As5B2Ga3 (space group R3m, No. 160) by DFT-r2SCAN => lowest optical phonon at the zone centre (negative if imaginary) 51.72 cm⁻¹
AgZn2Zr3 (space group P4mm, No. 99) by DFT-PBEsol => lowest optical phonon at the zone centre (negative if imaginary) 78.13 cm⁻¹, resistivity from phonons at 300 K (in the basal plane) 38.38 μΩ cm, resistivity from phonons at 300 K (along c) 56.96 μΩ cm, electron-phonon coupling constant λ 0.422, electrons' mean free path at 300 K 5.127 nm
Mo2W5 (space group R-3m) by DFT-PBEsol => lowest optical phonon at the zone centre (negative if imaginary) 141.5 cm⁻¹
CsCl-type rhodium aluminide, under uniaxial strain of +2% in the [110] direction, other dimensions fixed by DFT-HSE06 => lowest optical phonon at the zone centre (negative if imaginary) 256.5 cm⁻¹
C4MoSi2Ti (space group P3m1, No. 156), at a pressure of 16 GPa by DFT-HSE06 => lowest optical phonon at the zone centre (negative if imaginary) 103.5 cm⁻¹
barium orthostannate (Ba2SnO4) (space group Fddd, No. 70) by DFT-r2SCAN => lowest optical phonon at the zone centre (negative if imaginary) 44.84 cm⁻¹, mean electronic relative permittivity 3.372, long-wavelength refractive index (mean over directions) 1.836
LaYCd2 (space group Fm-3m) by PET-OMat-S (machine-learned potential) => lowest optical phonon at the zone centre (negative if imaginary) 68.15 cm⁻¹
tin dioxide (SnO2) (space group Ibam, No. 72), at a pressure of 6 GPa by DFT (LDA) => lowest optical phonon at the zone centre (negative if imaginary) 90.86 cm⁻¹